Formula; Symmetry; System; Method; Remark; Result; experiment
yttrium palladium phosphide Y3Pd20P6; Fm-3m; (111) surface plane, terminated by 3 Pd over 3 Pd and 3 P; DFT (r2SCAN); -; surface energy 1.1 J/m2; -
TeClF3; P41; -; r2SCAN+rVV10; -; volume 22 Å³/atom; -
SrGe2B2O8; Pnma; -; DFT (r2SCAN); -; distance to the next valence band 0.00 eV; -
Ag2CdGeTe4; I-42m; -; r2SCAN+rVV10; -; volume 32 Å³/atom; -
intermetallic Ca4MgRh (001); C2/c; terminated by Ca over Ca; DFT (r2SCAN); -; work function 2.6 eV; -
magnesium mercury bromide Mg3HgBr8; R-3m; -; r2SCAN+rVV10; -; "electron density of states mass 0.37 m_e; effective density of conduction states at 300 K 5.7e+18 per cm³; distance to the next conduction band 2.57 eV; hole mass 1.6 m_e; hole density of states mass 6.3 m_e; effective density of valence states at 300 K 3.9e+20 per cm³"; -
GeB4O7; Pmn21; -; DFT (r2SCAN); -; "refractive indices for light polarised (along a) 1.894; refractive indices for light polarised (along b) 1.887; refractive indices for light polarised (along c) 1.847"; -
Ca2SnGeO6; R3; -; hybrid DFT (HSE06); -; "calculated least direct gap 5.32 eV; calculated band gap with spin-orbit coupling 5.11 eV"; -
chromium rhodium selenide CrRhSe4; C2/m; -; r2SCAN+rVV10; -; formation energy -0.5 eV/atom; -
intermetallic CaCu2Ga2; I4/mmm; -; DFT (r2SCAN); -; "reflectance (450 nm) 57 %; reflectance (550 nm) 67 %; reflectance (633 nm) 66 %; reflectance (650 nm) 66 %"; -
monoclinic Ag2CO3 (100); -; terminated by 2 O over 2 Ag; DFT (r2SCAN); -; surface energy 0.3 J/m2; -
zirconium niobium carbide ZrNb2C3; Immm; -; phonons alone in r2SCAN, at 300 K; -; "mean free path of electrons at 300 K in r2SCAN, with any correction for spin-orbit coupling 4.3 nm; phonon-limited resistivity at 300 K in r2SCAN, with any correction for spin-orbit coupling 24.77 μΩ cm"; -
melt-quenched amorphous W–O (25 at.% W and 75 at.% O); -; zirconium substitutional on tungsten; hybrid DFT (HSE06); "this method failed its lab check; a learned potential made the glass; the carrier often lies away from the defect"; standard deviation over sites of the transition level above valence band (-2/-3) 0.12 eV; -
zinc-blende CdS; F-43m; +1.5% shear strain between [110] and [001]; GW (G0W0 from r2SCAN); -; calculated smallest direct gap 2.204 eV; unstrained CdS (sphalerite, F-43m): band gap = 2.4 eV
beta-FeMoO4; C2/m; -; r2SCAN+U shifted to the HSE06 gap; -; "refractive index at 589 nm (perpendicular to the ab plane) 2.24; refractive index at 589 nm (along a) 2.27; refractive index at 589 nm (along b) 2.30"; -
intermetallic PrNiGa2; Cmmm; -; DFT (r2SCAN); -; resistivity times mean free path along worst axis 45.5 ×10⁻¹⁶ Ω m²; -